* Hf₄ZrC₄N (R3m, rhombohedral), Sn substitutional on Zr, 1-in-4 replacement: PET-MAD-S 1.6 (machine-learned potential) substitution energy E_sub 5.06 eV
* amorphous La39Hf25Si24Zr12 oxide: r²SCAN+rVV10 (remark: a learned potential made the glass) volumetric mass density 6.080 g/cm³, elastic modulus (E) 92.728 GPa, mean cation coordination number 6.005, bond length averaged over all bonds 2.211 Å, ΔE_form -3.584 eV/atom
* Co₇Se₈ (P3₁21, trigonal): DFT-r2SCAN ΔH_f -0.25 eV/atom
* KHg₂SeBr₈ (P1̄, triclinic): r²SCAN+rVV10 ΔE to next VB (same spin) 0.42 eV
* CaSc₂O₄ (P2₁/m, monoclinic): DFT-r2SCAN lowest optical phonon frequency at Γ (imaginary shown as negative) 95.26 cm⁻¹, average high-frequency dielectric constant 3.864, n_∞ (orientational average) 1.966
* Ta₄Rh₅In (P4/mmm, tetragonal): DFT-PBEsol density of states within about 0.2 eV of the Fermi energy 0.709 states/eV per atom
* gallosilicate sodalite Na₄Ga₃Si₃O₁₂Cl: r²SCAN shifted to the HSE06 gap refractive index extrapolated to infinite wavelength 1.52, high-frequency dielectric constant ε_∞ 2.30, n at 589 nm 1.53, V-number 61, photon energy hν at the 1 per micron onset of direct absorption 6.54 eV, computed energy difference ΔE (absorption onset minus band gap) 0.52 eV
* Rb₃ScV₂O₈ (P3̄m1, trigonal): DFT-r2SCAN atomic volume 16.4 Å³ per atom
* Tm6MnSn2S14 (P3): DFT-HSE06 (remark: 4f levels left out) computed direct band gap 2.32 eV
* TcAlSi (I4mm, tetragonal): DFT-r2SCAN atomic volume 13.3 Å³ per atom
* AgPS4 (P-1): r²SCAN+rVV10 ρ_calc 2.90 g/cm³
* ZnSiP (C2/m, monoclinic): DFT-r2SCAN average Bader volume of Zn 13.9 Å3, average Bader volume of Si 18.1 Å3, average Bader volume of P 24.8 Å3
* Mg₃AgGa₂ (P4/mmm, tetragonal): DFT-r2SCAN ħω_p 8.37 eV, rms Fermi velocity ⟨v_F²⟩^(1/2) 13.0 ×10⁵ m/s, electrical resistivity times electron MFP 9.57 ×10⁻¹⁶ Ω m², minimum plasma frequency 7.53 eV, plasma frequency along the direction where it is highest 8.76 eV, ρ × λ (best axis) 8.94 ×10⁻¹⁶ Ω m²
* Ta₇Ni (I4/mmm, tetragonal), at 4.5 GPa: DFT-r2SCAN a-axis lattice constant 4.532 Å, unit-cell edge length c 13.10 Å, ρ_calc 16.36 g/cm³, mean distance to the closest neighbouring atom 2.776 Å, shortest Ni–neighbor distance in the first coordination shell 2.768 Å, d_max from Ni to its first coordination shell 2.768 Å
* ScTiRu₂ (P4/mmm, tetragonal): DFT-r2SCAN scandium electric field gradient (V_zz) 0.70 ×10²¹ V/m², EFG asymmetry (Sc) 0.00, magnitude of C_Q(Sc) 3.73 MHz, Sc NQR frequency ν_NQR (highest line) 0.799 MHz, titanium electric field gradient (V_zz) -0.67 ×10²¹ V/m², EFG asymmetry (Ti) 0.00
* Cs2Cu2TiSe4 (P42/mcm): r²SCAN+rVV10 selenium electric field gradient (V_zz) 10.2 ×10²¹ V/m², EFG asymmetry (Se) 0.59
* KBiMgBr₆ (P312, trigonal): r²SCAN+rVV10 shifted to the HSE06 gap refractive index extrapolated to infinite wavelength 1.96, high-frequency dielectric constant ε_∞ 3.83, n at 589 nm 2.04, birefringence Δn at long wavelengths 0.052, optical anisotropy Δn (589 nm) 0.062, V-number 17
* MgAl₂ (I4₁/amd, tetragonal): DFT-r2SCAN superconducting pairing gap 0.16 meV, relative width of the superconducting gap distribution 25 %, λ_L 27 nm, coherence length ξ 1100 nm, Sommerfeld constant γ including the electron-phonon factor (1 + λ) 4.0 mJ/(K² mol of formula units), N(E_F) for both spins 0.38 per eV per atom
* conichalcite (CaCu(AsO₄)(OH)): DFT-r2SCAN second-order elastic constant C44 40.5 GPa, second-order elastic constant C55 41.4 GPa, second-order elastic constant C66 47.6 GPa
* Sr₈In₂Ga (C2/m, monoclinic): DFT-r2SCAN net spin moment 0.09 μB/atom
* Sr₂(SeO₄)F₂ (C2/c, monoclinic), for T = 300 K: DFT-r2SCAN frequency ω at which the normalized cumulative κ_L of 100 nm grains reaches 50% 67 cm⁻¹, frequency ω at which the normalized cumulative κ_L of 100 nm grains reaches 90% 294 cm⁻¹
* Cu₂Ag₃ (C2/m, monoclinic): DFT-HSE06 (remark: doubtful: it relaxed to a cell whose proportions differ from the given one's by over 8%) lowest optical phonon frequency at Γ (imaginary shown as negative) 91.90 cm⁻¹
* InAl4SbAs4 (Imm2), +0.5% biaxial strain in the (001) plane: r²SCAN+D3(BJ)-ATM average high-frequency dielectric constant 9.372, n_∞ (orientational average) 3.061
* Mg5Ni3O8 (R-3m): r²SCAN+U net spin moment 0.00 μB/atom